Calculated properties

| Formula | Symmetry | Method | Remark | Result |
|---|---|---|---|---|
| Fr3YLu2S6 | C2/m | r2SCAN meta-GGA | - | unit-cell volume (Z = 2) 697.6 Å³ |
| KCuBeSiSe4 | Ama2, no. 40 | r2SCAN+rVV10 | - | unit-cell volume 757.4 Å³; number of atoms in the cell 32 |
| Cu2(OH)3Cl | P21/m, no. 11 | r2SCAN+rVV10 | - | unit-cell volume 192.2 Å³; number of atoms in the cell 18; volume per atom 10.68 Å³ |
| LaAl2Si2 | P-3m1, no. 164 | PET-OMAD-S (machine-learned potential) | - | unit-cell volume (Z = 1) 105.1 Å³ |
| CaMn5S6 | C2/m | SevenNet-l3i5 (machine-learned potential) | not the ground state | unit-cell volume (Z = 2) 439.8 Å³ |
| Ba4SrAu2S7O | Cm | MACE-MPA-0 (machine-learned potential) | - | unit-cell volume (Z = 2) 811.4 Å³; volume per atom 27.05 Å³ |
| Sr2IrZn | R3m, no. 160 | MACE-MPA-0 (machine-learned potential) | - | unit-cell volume (hexagonal axes, Z = 3) 394.4 Å³ |
| β-Ga2Se3 | - | revPBE+D3 | - | unit-cell volume 480.6 Å³; number of atoms in the cell 20; volume per atom 24.03 Å³ |
| ZrGeSiN4 | Cm | r2SCAN meta-GGA | - | unit-cell volume (28 atoms) 309.6 Å³; volume per atom 11.06 Å³ |
| ordered In0.75Ga0.25As | Amm2, no. 38 | HSE06 hybrid DFT | - | unit-cell volume 455.7 Å³; number of atoms in the cell 16; volume per atom 28.48 Å³ |
| MgInGaO4 | Imma | DFT (PBE) | - | unit-cell volume 336.9 Å³; number of atoms in the cell 28; volume per atom 12.03 Å³ |
| ordered PuAs0.5P0.5 | P4/mmm, no. 123 | SevenNet-0 (machine-learned potential) | - | unit-cell volume (4 atoms) 96.73 Å³ |
| PbZn3S3Te | R3m, no. 160 | MACE-MPA-0 (machine-learned potential) | - | unit-cell volume (hexagonal axes, Z = 3) 588.4 Å³ |
| K3TaNb2B6O18 | Pc, no. 7 | r2SCAN meta-GGA | - | unit-cell volume 792.0 Å³; number of atoms in the cell 60; volume per atom 13.20 Å³ |
| SnGe | P63/mmc | r2SCAN meta-GGA | - | unit-cell volume (4 atoms) 96.54 Å³ |
| YAgTe2 | R-3m, no. 166 | r2SCAN+rVV10 | - | unit-cell volume (hexagonal axes, Z = 3) 440.6 Å³ |
| ordered RhSbSe0.25S0.75 | R3, no. 146 | DFT (PBEsol) | - | unit-cell volume (hexagonal axes, 36 atoms) 663.3 Å³ |
| ordered MgBr0.5I1.5 | Pm, no. 6 | DFT-LDA | - | unit-cell volume (6 atoms) 183.5 Å³; volume per atom 30.58 Å³ |
| C11H12N2O2 | P21, no. 4 | r2SCAN+rVV10 | - | unit-cell volume (Z = 2) 474.7 Å³ |
| ordered Ba0.5Sr0.5TiO3 | P4/mmm, no. 123 | DFT (PBE) | - | unit-cell volume 126.5 Å³; number of atoms in the cell 10 |
| Sc4Ag2CuAl | R-3m, no. 166 | r2SCAN meta-GGA | - | unit-cell volume (hexagonal axes) 459.7 Å³; number of atoms in the cell 24; volume per atom 19.15 Å³ |
| CoTeSe | Pca21 | r2SCAN meta-GGA | - | unit-cell volume 231.5 Å³; number of atoms in the cell 12 |
| MgGeO3 | I4/mcm, no. 140 | DFT (PBE) | - | unit-cell volume (20 atoms) 198.4 Å³ |
| Ti3Pt | Pm-3n, no. 223 | SevenNet-l3i5 (machine-learned potential) | - | unit-cell volume 128.3 Å³; number of atoms in the cell 8 |